First-principles data

According to DFT-HSE06, a Nb_Hf center in a-Al2HfO5 (remark: this method missed its lab check; a learned potential made the glass; often inside a band) has a standard deviation over sites of the vertical level above valence band (charge 0 to -1) of 0.29 eV.
According to DFT-HSE06, a W_Zr center in a-ZrSiO4 (remark: this method missed its lab check; a learned potential made the glass) has a standard deviation over sites of the vertical level above valence band (charge +2 to +1) of 0.49 eV, a standard deviation over sites of the vertical level above valence band (charge +1 to +2) of 0.38 eV, a standard deviation over sites of the vertical level above valence band (charge +1 to 0) of 0.30 eV, a standard deviation over sites of the vertical level above valence band (charge 0 to +1) of 0.24 eV and a standard deviation over sites of the vertical level above valence band (charge -1 to 0) of 0.60 eV.